Formula, Space group, System, Method, Remark, Result
BaSr2Pb3S6, C2/m, -, PBEsol, -, harmonic mean of the directional hole effective masses 0.357 m0; Hill-averaged shear modulus GH 29.64 GPa; aggregate Young's modulus Y (VRH) 75.35 GPa; Poisson's ratio (Hill) 0.271; longitudinal wave velocity of the polycrystalline aggregate 4.051 km/s
rhombohedral Li2Lu2Pd2SiGe, R3m, 1 + 1 superlattice, LDA (VWN), -, harmonic mean of the directional hole effective masses 0.236 m0
C13H11Br2N2Sb, Cm, -, r2SCAN, doubtful, harmonic mean of the directional hole effective masses 4.911 m0
cubic Ba2ZnWO6, Fm-3m, on the lattice of Sr2ZnWO6, r2SCAN, doubtful, harmonic mean of the directional hole effective masses 0.764 m0
triclinic CuHg2GaTeS3, P1, -, r2SCAN, doubtful: the gap is so narrow that the bands may be inverted, harmonic mean of the directional hole effective masses 0.352 m0
triclinic C12H10Cl2ZnN2O4, P-1, -, r2SCAN+D3(BJ), doubtful, harmonic mean of the directional hole effective masses 1.518 m0
In2AlP3, Cm, -, LDA, -, harmonic mean of the directional hole effective masses 0.248 m0
monoclinic BiSe2, C2/m, "-3.6% uniaxial strain along [010], other dimensions held", rev-vdW-DF2, -, harmonic mean of the directional hole effective masses 0.219 m0; strain energy 8.175 meV per atom; uniaxial stress (tension positive) -2.672 GPa
rhombohedral LaAgSeTe, R-3m, -, mBEEF, -, harmonic mean of the directional hole effective masses 0.833 m0
triclinic C13H12Cl2N2OZn, P-1, at 2 GPa, rVV10, doubtful: the cell isn't fully relaxed, harmonic mean of the directional hole effective masses 3.819 m0
tetragonal Ti2RuNiP2, I-42d, -, vdW-DF3-opt1, -, harmonic mean of the directional hole effective masses 0.676 m0
orthorhombic TiSi2C3, Pmm2, -, r2SCAN, doubtful, harmonic mean of the directional hole effective masses 0.987 m0
orthorhombic ordered Mg0.5Hg0.5Te, Pmn21, +0.75% uniaxial strain along [010], r2SCAN, -, harmonic mean of the directional hole effective masses 0.441 m0; strain energy 0.225 meV per atom; uniaxial stress (tension positive) 0.280 GPa
scheelite-type SrMoO4, -, at 4 GPa, vdW-DF2, -, harmonic mean of the directional hole effective masses 2.577 m0
tetragonal AgCuSc2Se4, I-42m, -, r2SCAN+D3(BJ)-ATM, -, harmonic mean of the directional hole effective masses 1.223 m0
trigonal YAlP2, P3m1, -, LDA, -, harmonic mean of the directional hole effective masses 1.218 m0